Compound, Space group, Theory, Plasma frequency along a [eV], Plasma frequency along b [eV], Plasma frequency along c [eV]
Hf3Al3C5 (hafnium aluminum carbide), P6_3/mmc, r2SCAN meta-GGA, 4.43, 4.43, 0.56